DFT results

Crystal	Space group	System	Functional	Result
orthorhombic Ca2CdO3	Immm, No. 71	-	GGA-PBEsol	lowest zone-centre optic mode frequency (negative when imaginary) 119.3 cm⁻¹; mean electronic dielectric constant ε∞ 4.520; mean κ_lat (T = 300 K) 9.617 W m⁻¹ K⁻¹; isotropic average of the lattice thermal conductivity tensor at 300 K in the absence of isotopic disorder 9.720 W m⁻¹ K⁻¹; mean long-wavelength refractive index 2.126
trigonal I6MgPb2	P-31m, No. 162	-	r2SCAN+D3(BJ)	lowest zone-centre optic mode frequency (negative when imaginary) 15.02 cm⁻¹
rhombohedral BaPbTe2	R3m, No. 160	-	r2SCAN meta-GGA	lowest zone-centre optic mode frequency (negative when imaginary) 40.86 cm⁻¹; mean κ_lat (T = 300 K) 0.794 W m⁻¹ K⁻¹; κ_lat ⊥ c at 300 K 0.756 W m⁻¹ K⁻¹; lattice contribution to the c-axis thermal conductivity at 300 K 0.872 W m⁻¹ K⁻¹; isotropic average of the lattice thermal conductivity tensor at 300 K in the absence of isotopic disorder 0.796 W m⁻¹ K⁻¹
cubic Co2FeGa	Fm-3m, No. 225	uniaxial strain ∥ [111]: -1.5%	r2SCAN meta-GGA	lowest zone-centre optic mode frequency (negative when imaginary) 225.3 cm⁻¹
tetragonal Au4V	I4/mmm, No. 139	-	GGA-PBEsol	lowest zone-centre optic mode frequency (negative when imaginary) 46.91 cm⁻¹
tetragonal CuGaNb4	I422, No. 97	-	SevenNet-0 (machine-learned potential)	lowest zone-centre optic mode frequency (negative when imaginary) 74.06 cm⁻¹
hexagonal PPdY	P63/mmc, No. 194	(0001) biaxial strain, ε = +3%	vdW-DF2	lowest zone-centre optic mode frequency (negative when imaginary) -60.06 cm⁻¹
AuAg2Zn	P4/mmm	on the lattice of AuCu2Zn	PET-OMat-S (machine-learned potential)	lowest zone-centre optic mode frequency (negative when imaginary) 123.9 cm⁻¹
tetragonal As4BeSi2Zn	I-4, No. 82	-	r2SCAN meta-GGA	lowest zone-centre optic mode frequency (negative when imaginary) 102.0 cm⁻¹
hexagonal GePt2	P63/mmc, No. 194	lattice parameters set to Ni2Ge values	HSE06 hybrid DFT	lowest zone-centre optic mode frequency (negative when imaginary) 87.40 cm⁻¹
monoclinic AlCsSe3	Cc, No. 9	-	BEEF-vdW	lowest zone-centre optic mode frequency (negative when imaginary) 25.31 cm⁻¹
trigonal ordered W0.75Mo0.25N	P3m1, No. 156	-	PET-OMat-S (machine-learned potential)	lowest zone-centre optic mode frequency (negative when imaginary) 48.01 cm⁻¹
tetragonal Cl5Fr2NbSe	I4mm, No. 107	-	GGA-PBEsol	lowest zone-centre optic mode frequency (negative when imaginary) 33.48 cm⁻¹; mean electronic dielectric constant ε∞ 3.621; mean long-wavelength refractive index 1.903; extraordinary minus ordinary refractive index 0.091
orthorhombic ordered Zn0.5Cd0.25Hg0.25S0.75Se0.25	Amm2, No. 38	-	GGA-PBEsol	lowest zone-centre optic mode frequency (negative when imaginary) 29.85 cm⁻¹
monoclinic Cd2MgZn6	C2/m, No. 12	-	SevenNet-0 (machine-learned potential)	lowest zone-centre optic mode frequency (negative when imaginary) 27.06 cm⁻¹
monoclinic Au2InO6Sc	P2/m, No. 10	-	GGA-PBEsol	lowest zone-centre optic mode frequency (negative when imaginary) 71.27 cm⁻¹
monoclinic ordered Ga0.5Al0.5As0.75Sb0.25	C2, No. 5	(001) biaxial strain, ε = -2%	GGA-PBEsol	lowest zone-centre optic mode frequency (negative when imaginary) 67.44 cm⁻¹
hexagonal SnTi	P63/mmc, No. 194	lattice parameters set to TiGe values	HSE06 hybrid DFT	lowest zone-centre optic mode frequency (negative when imaginary) 164.3 cm⁻¹
orthorhombic Ni2SnZr2	Cmmm, No. 65	(010) biaxial strain, ε = +0.75%	SevenNet-l3i5 (machine-learned potential)	lowest zone-centre optic mode frequency (negative when imaginary) 61.70 cm⁻¹
monoclinic molybdenum diarsenide	C2/m, No. 12	-	GGA-PBEsol	lowest zone-centre optic mode frequency (negative when imaginary) 138.7 cm⁻¹
orthorhombic Si2Y2Zn	Immm, No. 71	-	HSE12s	lowest zone-centre optic mode frequency (negative when imaginary) 90.88 cm⁻¹
cubic InNSn3	Pm-3m, No. 221	-	HISS	lowest zone-centre optic mode frequency (negative when imaginary) -265.5 cm⁻¹
cubic FeSbY3	Pm-3m, No. 221	-	DFT-LDA	lowest zone-centre optic mode frequency (negative when imaginary) 69.93 cm⁻¹
TiRh4	I4/mmm	-	MACE-MPA-0 (machine-learned potential)	lowest zone-centre optic mode frequency (negative when imaginary) 77.92 cm⁻¹